{"compound": "KTaF6", "space_group": "Fm-3m", "method": "HSE", "polycrystalline Poisson's ratio ν (Hill average)": 0.338}
{"compound": "monoclinic sodium antimony disulfide", "space_group": "C2/c, No. 15", "system": "F_S defect, at the defect's most favorable μ limit", "method": "r²SCAN with HSE06 band edges", "remark": "further charges may be stable", "formation energy for EF in the middle of the band gap [eV]": 0.98}
{"compound": "Zn3(BO3)2", "space_group": "P-1", "method": "HSE", "high-frequency dielectric constant ε∞": 2.84, "refractive index": 1.69, "birefringence δ": 0.090, "below-bandgap Fresnel reflectance": 0.065, "electronic polarizability αe [Å³ per formula unit]": 11.3, "experiment": "Zn3(BO3)2 (phase not stated): refractive index 1.669 (at 589 nm, least principal value)"}
{"compound": "BaTlO6I", "space_group": "P312", "method": "SevenNet-0 (machine-learned potential)", "ΔEf [eV/atom]": -1.18}
{"compound": "PbHgF6", "space_group": "R-3, No. 148", "method": "LDA", "theoretical band gap [eV]": 1.35}
{"compound": "NbTaAl2O8", "space_group": "Cm, No. 8", "system": "neutral V_Al defect (site 1 of 2), 36-atom simulation cell", "method": "HSE", "average outward movement of the atoms coordinating the defect site [Å]": 0.150, "maximum host-atom displacement [Å]": 0.287}
{"compound": "Bi3YO6", "space_group": "Ia-3, No. 206", "method": "r²SCAN", "shear modulus [GPa]": 15, "modulus of elasticity [GPa]": 45}
{"compound": "Ca2B2O5 (calcium pyroborate)", "space_group": "P2_1/c, No. 14", "system": "conduction-band electrons", "method": "r²SCAN + SOC", "(PF/τ)_max (300 K) [×10¹⁰ W/(m K² s)]": 3.0, "(PF/τ)_max (600 K) [×10¹⁰ W/(m K² s)]": 8.5, "(PF/τ)_max (900 K) [×10¹⁰ W/(m K² s)]": 15}
{"compound": "beta-Bi2Rh", "method": "r²SCAN+rVV10", "Drude plasma frequency [eV]": 1.93, "root mean square (RMS) electron velocity on the Fermi surface [×10⁵ m/s]": 4.43, "resistivity–mean free path product (ρλ) [×10⁻¹⁶ Ω m²]": 65.4, "plasma frequency along the direction where it is lowest [eV]": 1.49, "largest principal plasma frequency [eV]": 2.36, "resistivity scaling figure of merit ρλ for the best axis [×10⁻¹⁶ Ω m²]": 51.2}
{"compound": "rhombohedral potassium niobate", "method": "r²SCAN", "remark": "signs depend on the cell's orientation", "Pockels tensor component r33 [pm/V]": -30.6, "Pockels tensor component r51 [pm/V]": -27.2, "Pockels tensor component r13 [pm/V]": -16.8, "Pockels tensor component r22 [pm/V]": 11.2}
{"compound": "LaBi3Ti3O12", "space_group": "Pc", "method": "HSE", "theoretical minimum direct band gap [eV]": 3.97, "theoretical fundamental gap including spin–orbit effects [eV]": 3.71}
{"compound": "LaCN2Cl", "space_group": "P2_1/m, No. 11", "system": "N_i defect", "method": "r²SCAN with HSE06 band edges", "remark": "further charges may be stable", "zero-phonon line (ZPL) for electron capture at q = 0 [eV]": 2.70}
{"compound": "CrGdS3", "space_group": "Pnma, No. 62", "method": "r²SCAN", "mean energy of the filled sulfur 3p states measured from the valence band edge [eV]": -3.33}
{"compound": "Ru3Y2Ge5", "space_group": "Ibam, No. 72", "method": "r²SCAN", "yttrium 4d density of states at the Fermi energy per eV per yttrium atom": 0.13, "ruthenium 4d density of states at the Fermi energy per eV per ruthenium atom": 0.21, "germanium 4s density of states at the Fermi energy per eV per germanium atom": 0.010, "germanium 4p density of states at the Fermi energy per eV per germanium atom": 0.087}
{"compound": "CsIrTe2", "space_group": "R-3m", "method": "MGGAC", "reciprocal of the direction-averaged inverse hole effective mass [m_0]": 1.191}
{"compound": "LaAgAuAl2", "space_group": "I-4m2", "method": "r²SCAN", "bulk resistivity times mean free path along the axis where the product is largest [×10⁻¹⁶ Ω m²]": 13.6}
{"compound": "CaTl2Br4", "space_group": "Pbam, No. 55", "method": "HSE", "theoretical band gap [eV]": 3.72}
{"compound": "CaSb2O4", "space_group": "C2/m, No. 12", "method": "r²SCAN+rVV10", "K0 [GPa]": 33}
{"compound": "GaPt2Sc3", "space_group": "P4/mmm, No. 123", "method": "r²SCAN", "ΔEf [eV/atom]": -1.10}
{"compound": "MgMnTiS4", "space_group": "Imma", "method": "r²SCAN", "mean atomic volume [Å³ per atom]": 20.0}
{"compound": "LaMgGa3", "space_group": "I-4m2", "method": "r²SCAN", "remark": "metallic, and in good metals electrons carry most of the heat", "bulk-to-shear modulus ratio": 1.75, "speed of longitudinal sound waves [km/s]": 4.49, "vt [km/s]": 2.56, "Debye velocity [km/s]": 2.84, "Debye characteristic temperature [K]": 306, "κL,min [W m⁻¹ K⁻¹]": 0.70}
{"compound": "InCrSbF6", "space_group": "P1", "method": "r²SCAN+U+rVV10", "elastic tensor component C45 [GPa]": 6.5, "elastic tensor component C46 [GPa]": -0.3, "elastic tensor component C56 [GPa]": -0.9}
{"compound": "Ni3MgO6(2-10)", "space_group": "P-1, No. 2", "method": "r²SCAN", "γ_surf [J/m^2]": 1.31}
{"compound": "InBa2AsS5", "space_group": "Cmc2_1, No. 36", "method": "r²SCAN", "powder d_eff [pm/V]": 6.57, "maximum SHG coefficient d for parallel pump and harmonic polarizations [pm/V]": 10.0, "Miller δ [pm/V]": 0.038}
{"compound": "VOF (vanadium(III) oxyfluoride)", "space_group": "P2_1, No. 4", "method": "r²SCAN+U", "300 K effective density of valence-band states NV [per cm³]": 2e+20, "spacing between the uppermost valence band and the next one of like spin [eV]": 0.07, "magnitude of the VBM offset between spin channels [eV]": 2.35}
{"compound": "Pd2Ba2TeSe", "space_group": "C2/m, No. 12", "method": "HSE", "ΔEf [eV/atom]": -1.48}
{"compound": "Ga2CuRh4Mg", "space_group": "P4/mmm, No. 123", "method": "r²SCAN", "shear modulus [GPa]": 90.4, "modulus of elasticity [GPa]": 235, "Poisson coefficient": 0.30, "theoretical density [g/cm^3]": 9.85, "bulk modulus [GPa]": 193, "Ranganathan–Ostoja-Starzewski anisotropy index": 0.29}
{"compound": "amorphous 76.5HfO2·23.5Sc2O3", "method": "r²SCAN+rVV10", "remark": "a learned potential made the glass", "specific heat capacity in the harmonic approximation at 100 K [J g⁻¹ K⁻¹]": 0.134, "specific heat capacity in the harmonic approximation at 150 K [J g⁻¹ K⁻¹]": 0.208, "specific heat capacity in the harmonic approximation at 200 K [J g⁻¹ K⁻¹]": 0.266, "specific heat capacity in the harmonic approximation at 250 K [J g⁻¹ K⁻¹]": 0.309, "specific heat capacity in the harmonic approximation at 300 K [J g⁻¹ K⁻¹]": 0.340, "specific heat capacity in the harmonic approximation at 400 K [J g⁻¹ K⁻¹]": 0.379}
{"compound": "ZnBeSi2Sb3P", "space_group": "P1, No. 1", "method": "r²SCAN", "reciprocal of the direction-averaged inverse hole effective mass [m_0]": 0.198, "G_VRH [GPa]": 44.70, "Hill Young's modulus EH [GPa]": 109.7, "highest Γ-point phonon frequency of the simulation cell [cm-1]": 520.5, "enthalpy of mixing ΔH_mix from the I-4 end members BeZnSi2P4 and BeZnSi2Sb4 [meV/atom]": 34.42, "polycrystalline Poisson's ratio ν (Hill average)": 0.226}
{"compound": "In3GaN4", "space_group": "Pmn2_1, No. 31", "method": "r²SCAN", "unit cell dimension a [Å]": 6.905, "unit-cell edge length b [Å]": 5.981, "lattice parameter c [Å]": 5.585, "theoretical density [g/cm^3]": 6.770, "average nearest-neighbor distance [Å]": 2.027}
{"compound": "Pd3V2S8", "space_group": "P-3m1", "method": "r²SCAN+rVV10 shifted to the HSE06 gap", "ordinary-ray index of refraction at a wavelength of 589 nm": 3.36, "refractive index at 589 nm for light polarized along c": 4.46}
{"compound": "Co6FeGe", "space_group": "P-6m2, No. 187", "method": "HSE", "remark": "doubtful: the run may have ended in a false, metastable or unconverged electronic or spin state", "total magnetic moment per atom [μB/atom]": 1.66}